Computed values

We ran r²SCAN on Al7 Ca3 Cu2(01-12) surface in R-3m (terminated by 2 Al, with Cu beneath) and found that its shift of the outer Al atoms toward the vacuum, relative to the slab midplane is -0.08 Å.
When Ta1 W1(310) surface in C2/m (Ta1 W1-terminated, with Ta1 W1 beneath) is calculated with r²SCAN, the shift of the outer Ta atoms toward the vacuum, relative to the slab midplane is -0.01 Å and the shift of the outer W atoms toward the vacuum, relative to the slab midplane is -0.11 Å.
When Ba1 N8 O1 Si6(010) surface in Imm2 (terminated by 2 N, with N beneath) is calculated with r²SCAN, the shift of the outer N atoms toward the vacuum, relative to the slab midplane is -0.23 Å.